Q: What does r²SCAN give for Ga3In2SmO9 (P63cm)?
A: The shear modulus is 75 GPa and the Young's modulus is 197 GPa.

Task: estimate the GGA-PBEsol result for IrBaSO (P21/m) (remark: doubtful: the cell and its end members may not have kept one structure).
Answer: energy of mixing from BaIrO2 and BaIrS2 in the Cmcm structure 47.28 meV/atom

Task: estimate the r²SCAN result for the (11-20) surface plane of wurtzite cuprous hydride (CuH termination above CuH).
Answer: outer atoms move out from slab middle (Cu) -0.33 Å and outer atoms move out from slab middle (H) 0.18 Å

Q: What does r²SCAN give for zinc-blende cadmium(II) selenide?
A: The density is 5.51 g/cm³ and the cohesive energy is 2.56 eV/atom.
In the lab, it shows a density of 5.66 g/cm³ (zinc blende). In the lab, CdSe (P63mc) shows a cohesive energy of 2.46 eV per atom (Born-Haber cycle).

Q: What does GGA-PBEsol give for PdPt2LaSi2 (P-3m1)?
A: The lowest optical phonon at the zone centre (negative if imaginary) is 90.69 cm⁻¹, the resistivity from phonons at 300 K (in the basal plane) is 12.22 μΩ cm, the resistivity from phonons at 300 K (along c) is 144.5 μΩ cm, the electron-phonon coupling constant λ is 0.459 and the electrons' mean free path at 300 K is 12.51 nm.

Q: What does HSE give for Ni2RhW (I4/mmm) ((100) plane strained biaxially by -1.5%, remaining dimensions unchanged)?
A: The calculated band gap is 0.00 eV.

Task: estimate the r²SCAN result for HgPdPr (P-62m).
Answer: mean Bader basin volume (Pr) 20.9 Å³, mean Bader basin volume (Pd) 22.9 Å³ and mean Bader basin volume (Hg) 25.6 Å³

Q: What does r²SCAN give for X1-lanthanum monosilicate?
A: The energy above hull is 0.0 meV/atom, the cohesive energy is 6.95 eV/atom and the density is 5.46 g/cm³.